Computed values

PET-OMat-S+D3(BJ) (machine-learned potential) predicts that KLiSe [P4/nmm] has a unit cell volume (Z = 2) of 139.7 Å³.
GGA-PBE gives rock-salt TiC [Fm-3m] a unit cell volume of 81.38 Å³ and a number of formula units Z of 4.
r²SCAN gives Au2ZnSiS4 [I-4] a unit cell volume (Z = 2) of 328.3 Å³.
PET-MAD-S 1.6 (machine-learned potential) predicts that intermetallic SrAu2MgSn [No. 119] has a unit cell volume (10 atoms) of 240.8 Å³ and a volume per atom of 24.08 Å³.
r²SCAN predicts that intermetallic ZrHfRu2 [No. 123] has a unit cell volume of 68.35 Å³, a number of formula units Z of 1 and a volume per atom of 17.09 Å³.
PET-OMAD-S (machine-learned potential) gives Ga3AsSb2 [No. 44] a unit cell volume of 317.4 Å³ and a number of atoms in the cell of 12.
GGA-PBEsol gives titanium ruthenium oxide (TiRuO3) [No. 161] a unit cell volume (hexagonal axes) of 300.2 Å³ and a number of atoms in the cell of 30.
r²SCAN predicts that K2SnBrI3 [No. 71] has a unit cell volume (14 atoms) of 637.7 Å³.